Calculated properties

Q: What does r2SCAN with HSE06 band edges give for an As atom occupying a Ge lattice site (As(Ge)) in orthorhombic Sr₂GeO₄ (strontium orthogermanate) (Fddd) (in the growth that favours it most)?
A: The formation energy for EF in the middle of the band gap is -0.44 eV.

Q: What does GFN1-xTB (tight binding) give for monoclinic SnCSi₆ (Cm)?
A: The V/N is 19.7 Å³/atom.

Q: What does HSE06+SOC give for holes in cubic Ga₃AlSb₄ (gallium aluminum antimonide) (P4̄3m)?
A: The maximum S²σ/τ at room temperature is 4.5 ×10¹⁰ W/(m K² s), the maximum S²σ/τ at 600 K is 14 ×10¹⁰ W/(m K² s) and the maximum S²σ/τ at 900 K is 30 ×10¹⁰ W/(m K² s).

Q: What does r2SCAN+rVV10 give for amorphous Sb24S50Te26 (remark: a learned potential made the glass; its conductivities tend to be high)?
A: The glass-limit thermal conductivity at room temperature from Cahill's formula is 0.30 W/mK, the glass-limit thermal conductivity from Cahill's formula for T ≫ ΘD is 0.30 W/mK, the longitudinal sound speed cL is 2.49 km/s and the vT is 1.35 km/s.